Ti0.5Zr0.5C (Fm-3m, No. 225), chemically disordered alloy by DFT (r2SCAN) → E_form -0.91 eV/atom
MgZnAl (Imma, No. 74) by PET-OMAD-S (machine-learned potential) → E_form -0.06 eV/atom